First-principles data

r2SCAN with HSE06 band edges gives interstitial O in AgAlO2 (Pna21) a relaxation energy (hole capture at charge -1) of 0.54 eV and an emission width at 300 K (hole capture at charge -1) of 0.41 eV.
r2SCAN gives CaPd6Sb (P4/mmm) a field gradient Vzz (Ca) of 0.70 ×10²¹ V/m², a field gradient's asymmetry (Ca) of 0.00, a quadrupole coupling size (Ca) of 0.691 MHz, a highest NQR line (Ca) of 0.148 MHz, a field gradient Vzz (Sb) of -2.94 ×10²¹ V/m² and a field gradient's asymmetry (Sb) of 0.00.
r2SCAN predicts that a (1 0 0)-oriented surface of Ta2NiP (P21/m) (NiP termination above 2 Ta) has a surface energy of 2.38 J/m2.
r2SCAN predicts that Pd7Zn3 (C2/m) has an elastic constant (C46) of 7.5 GPa.
r2SCAN + SOC gives LaNI (C2/m) a valence spin splitting of 0.00 meV, a valence spin splitting coefficient α of 0.00 eV Å, a conduction spin splitting of 0.00 meV and a conduction spin splitting coefficient α of 0.00 eV Å.
HSE06 predicts that CdCr2Te2 (P-4m2) has a calculated band gap of 0.00 eV.
r2SCAN predicts that YAuAl (Pnma) has a mean phonon frequency (Y) of 129 cm-1, a mean phonon frequency (Au) of 86 cm-1 and a mean phonon frequency (Al) of 248 cm-1.
r2SCAN predicts that BaPd8P4 (I4/m) has a field gradient Vzz (Ba) of 8.16 ×10²¹ V/m², a field gradient's asymmetry (Ba) of 0.00, a quadrupole coupling size (Ba) of 46.6 MHz, a highest NQR line (Ba) of 23.3 MHz, a field gradient Vzz (P) of -2.75 ×10²¹ V/m² and a field gradient's asymmetry (P) of 0.33.
r2SCAN predicts that a (1 1 0)-oriented surface of K2CuO2 (I4/mmm) (10.9 Å film) has a surface energy of 0.19 J/m2.
r2SCAN gives Li4ZnAl3 (P-4m2) a reflectance (450 nm) of 60 %, a reflectance (550 nm) of 53 %, a reflectance (633 nm) of 47 % and a reflectance (650 nm) of 45 %.
r2SCAN predicts that a (1 0 0)-oriented surface of Ca4InO5 (I4/m) (half a layer of InO termination above CaO) has an outer atoms move out from slab middle (In) of 0.38 Å and an outer atoms move out from slab middle (O) of -0.32 Å.
phonons at Γ and the response to a field (r2SCAN+rVV10) gives changchengite (BiIrS) (temperature: 600, bands: hse06, carriers: holes, doping: 19) a static permittivity, as AMSET was given it of 25.6 and a polar phonon's effective energy of 20 meV.
r2SCAN with HSE06 band edges gives a Cu-on-Zr substitution (CuZr) in monoclinic ZrO2 a transition level above valence band (+2/+1) of 0.73 eV, a transition level below conduction band (+2/+1) of 4.48 eV, a transition level above valence band (+1/-1) of 0.96 eV and a transition level below conduction band (+1/-1) of 4.25 eV.
r2SCAN predicts that V4GeC2As (P-6m2) has a bulk modulus of 203 GPa.
HSE06+D3 predicts that C8H9NOS (P-1) (at 4.5 GPa) has a lattice constant a of 5.311 Å, a lattice constant b of 7.707 Å, a lattice constant c of 8.832 Å, a density of 1.715 g/cm³, a mean distance to the nearest neighbour of 1.143 Å and a shortest distance from S to its first shell of neighbours of 1.658 Å.
r2SCAN + SOC gives Co3Ni (Pmmn) a spin magnetisation of 1.65 T.
r2SCAN predicts that Hf2ZrPd4As4 (Pm) has a shear modulus of 55.2 GPa, a Young's modulus of 146 GPa, a Poisson ratio of 0.32, a density of 9.81 g/cm³, a hydrostatic bulk modulus of 133 GPa and a universal anisotropy index of 0.22.
r2SCAN+rVV10 predicts that In4Se3S (Pmn21) (remark: has imaginary modes) has a most imaginary phonon frequency of -14 cm-1, a highest phonon frequency of 324 cm-1 and a highest longitudinal phonon frequency at gamma of 323 cm-1.
r2SCAN+U gives Sr2Co3O8 (P-1) a formation energy of -1.68 eV/atom.
r2SCAN predicts that Mg3Pd (P63/mmc) has a reflectance (450 nm) of 64 %, a reflectance (550 nm) of 65 %, a reflectance (633 nm) of 69 % and a reflectance (650 nm) of 70 %.
r2SCAN+rVV10 predicts that TlInICl (R3m) has a calculated band gap of 1.66 eV.
r2SCAN+rVV10 gives C9H11ClCu2O10 (Cmcm) a largest spin moment within a sphere of 0.71 μB, a mean spin splitting in the top 1 eV of filled states of 0.016 eV, a mean spin splitting in the bottom 1 eV of empty states of 0.005 eV and a best other order less best altermagnet of -0.1 meV per magnetic atom.
PET-OMat-S (machine-learned potential) gives Co2GaGe (Fm-3m) (+2.25% uniaxial strain along [111]) a volume of 12.3 Å³/atom.
r2SCAN+rVV10 predicts that Ba4Te3F2 (C2/m) has an electrons per atom (filled shells, F 2p) of 5.7 and a band centre from the valence band top (filled shells, F 2p) of -4.90 eV.